* orthorhombic Ca7In3O2 (Cmmm, no. 65), 1.5 GPa: PBEsol mean density of states in a window of roughly ±0.4 eV centred on EF 0.349 states/eV per atom
* A15 Cr3Ir: PBEsol mean density of states in a window of roughly ±0.4 eV centred on EF 1.365 states/eV per atom
* fluorite-type PtSn2, Ir substituting for Pt, substitution level 1/8: LDA (remark: doubtful) mean density of states in a window of roughly ±0.4 eV centred on EF 0.337 states/eV per atom
* monoclinic GeSiC (Cm, no. 8), neutral missing Si atom (next to 2 C), supercell size: 36 atoms: LDA mean density of states in a window of roughly ±0.4 eV centred on EF 0.185 states/eV per atom
* trigonal YScPt (P31m, no. 157), Ti substituting for Y, substitution level 1/9: OFR2 mean density of states in a window of roughly ±0.4 eV centred on EF 0.966 states/eV per atom
* tetragonal Cu3GeTe4 (I-42m, no. 121), neutral missing Cu atom (site 1 of 2), supercell size: 32 atoms: PBEsol mean density of states in a window of roughly ±0.4 eV centred on EF 0.471 states/eV per atom
* monoclinic HfTa2Nb2C5 (C2/m, no. 12), neutral interstitial C, supercell size: 30 atoms: r2SCAN mean density of states in a window of roughly ±0.4 eV centred on EF 0.286 states/eV per atom
* orthorhombic Ta4W3Ir (Pmmm, no. 47), Hf substituting for Ta (next to 8 W), 12.5% Hf-doped: TM mean density of states in a window of roughly ±0.4 eV centred on EF 0.559 states/eV per atom
* monoclinic ZrMoSn2S8 (C2/m, no. 12), -2.4% strain applied along the [100] axis: AM05 mean density of states in a window of roughly ±0.4 eV centred on EF 0.451 states/eV per atom
* tetragonal La2FeZnC (P4/mmm, no. 123): r2SCAN mean density of states in a window of roughly ±0.4 eV centred on EF 0.605 states/eV per atom
* InBi (P4/nmm), Re substituting for In, 1 in 16: HSE06 (remark: doubtful: it relaxed to a cell whose proportions differ from the given one's by over 8%) mean density of states in a window of roughly ±0.4 eV centred on EF 0.314 states/eV per atom
* Pd12CuSn3 (P4/mmm), neutral Cu-on-Pd antisite (site 2 of 5), 32-atom cell: PBEsol mean density of states in a window of roughly ±0.4 eV centred on EF 0.651 states/eV per atom